Compound	Space group	Case	experiment	Theory	Result
tetragonal Ag2BaSi2	I4/mmm	-	-	BEEF-vdW	lowest zone-center optical phonon frequency (negative if imaginary) 71.02 cm-1
tetragonal Ta2PbO6	P4/mmm	-	-	r²SCAN	lowest zone-center optical phonon frequency (negative if imaginary) -57.14 cm-1
trigonal InAg2PdCo	P3m1	-	-	r²SCAN	lowest zone-center optical phonon frequency (negative if imaginary) 92.74 cm-1
wurtzite AlAs	-	pressurized to 2 GPa	AlAs (F-43m) at ambient pressure: thermal conductivity 0.8 W/(cm K) (300 K); AlAs (zincblende, F-43m) at ambient pressure: thermal conductivity 0.8 W/(cm K)	r²SCAN	lowest zone-center optical phonon frequency (negative if imaginary) 74.02 cm-1; lattice thermal conductivity at 300 K, averaged over x, y and z 90.49 W/mK; κ_L perpendicular to c at 300 K 91.08 W/mK; lattice thermal conductivity parallel to c (300 K) 89.31 W/mK; mean κ_lat of the monoisotopic crystal at T = 300 K 90.49 W/mK